Zr5Sb4 (space group P63/mcm), -3% biaxial strain in the (11-20) plane
functional: DFT-PBEsol
N(E) within ~0.4 eV of E_F: 0.572 states/eV per atom
average in-plane stress (σ_xx + σ_yy)/2 (tensile > 0): -6.833 GPa

manganese pyrophosphate (space group P21/c)
functional: DFT-r2SCAN
mass density: 3.776 g/cm³
average nearest-neighbor distance: 1.635 Å
lattice constant a: 4.540 Å
unit-cell edge length b: 10.28 Å
cell parameter along the c axis: 5.389 Å
interaxial angle β in the conventional cell: 97.12 degrees
experiment: Mn2P2O7 (C2/m): density 3.707 g/cm³

C9H14N2O6 (space group P21)
functional: r2SCAN+rVV10 shifted to the HSE06 gap
refractive index along the b axis at 589 nm: 1.52
real part of the refractive index at 589 nm with the electric field 8° off the a axis: 1.69
589 nm index of refraction with vibration direction nearly normal to (001): 1.72

AlCrGeO6 (space group P42nm), at 600 K
functional: r2SCAN+U
100 × F_cubic/F_harmonic at classical thermal displacements: 19
100 × τ_4ph⁻¹/τ_total⁻¹ for heat-carrying modes: 6
coherences' conductivity κ_C as a percentage of total lattice thermal conductivity: 12

Ti3Cr2 (space group R-3m), on the lattice of Ti3Mo2
functional: DFT-r2SCAN
lowest optical-branch frequency at the BZ center (negative for an imaginary mode): 92.55 1/cm

Cd5STe4 (space group R3m), -0.8% uniaxial strain along [1-100]
functional: DFT-r2SCAN
mean atomic volume: 33.1 Å3/atom

Ba2Pd6SnB (space group R-3m)
functional: DFT-r2SCAN
V_zz(Ba): -0.44 ×10²¹ V/m²
quadrupole asymmetry parameter for barium: 0.00
magnitude of the Ba quadrupole coupling constant: 2.53 MHz
frequency of the uppermost Ba NQR line: 1.27 MHz
V_zz(Pd): -5.81 ×10²¹ V/m²
quadrupole asymmetry parameter for palladium: 0.47

coesite (silica), +1% biaxial strain in (010), no Poisson relaxation
functional: Vashishta (force field)
strain energy E_s: 0.763 meV per atom
average in-plane stress (σ_xx + σ_yy)/2 (tensile > 0): 1.040 GPa

CaEu2V2O8 (space group R-3m)
functional: DFT-r2SCAN
net magnetization: 1.08 μB/atom

Y3Cu4Si3Ge (space group Imm2)
functional: SevenNet-0 (machine-learned potential)
G_H: 40.19 GPa
isotropic Young's modulus in the Voigt–Reuss–Hill (VRH) scheme: 107.3 GPa
highest Γ-point phonon frequency of the simulation cell: 334.5 1/cm
alloy formation enthalpy from the Immm parent compounds Y3Cu4Si4 and Y3Cu4Ge4: -3.121 meV per atom
ν (Hill average): 0.336
longitudinal acoustic velocity (polycrystalline average): 5.206 km s⁻¹

KTiCl3 (space group P1)
functional: r2SCAN+U+rVV10
elastic stiffness constant C24: 0.6 GPa
elastic stiffness constant C25: -0.2 GPa
elastic stiffness constant C26: 0.0 GPa
elastic stiffness constant C34: -1.0 GPa
elastic stiffness constant C35: 0.1 GPa
elastic stiffness constant C36: 0.0 GPa

crystalline Au3Ta in contact with a-HfO2, with 4.5 O/nm² at the interface
functional: r2SCAN with HSE06 band edges
remark: a learned potential made the glass; doubtful
p-SBH: 2.569 eV